formula & symmetry & functional & pressure coefficient dω/dp of the highest optical phonon [cm-1/GPa] & mode gamma of the highest-energy phonon & smallest Gruneisen parameter of phonon modes at 50 cm-1 and above & bulk modulus of elasticity [GPa] \\
\hline
SrGd2O4 & Pnma & r2SCAN & 3.8 & 0.64 & -0.7 & 101 \\
Sn(SCN)F & Pnma, no. 62 & r2SCAN+rVV10 & 6.5 & 0.05 & -0.3 & 16 \\
tau-Ta$_{2}$Ni$_{21}$B$_{6}$ & - & r2SCAN & 3.9 & 1.76 & 1.53 & 261 \\
NiGaF6 & R-3 & r2SCAN+U & 1.2 & 0.08 & 0.01 & 41 \\